[MACE-MPA-0 (machine-learned potential)] ordered ZnAl₀.₂₅In₀.₇₅NO (space group P1, No. 1): unit cell volume = 215.8 Å³, number of atoms in the cell = 16
[GGA-PBEsol] Hf₂PbSrO₆ (space group Imm2, No. 44): cell volume (Z = 2) = 272.6 Å³, volume per atom = 13.63 Å³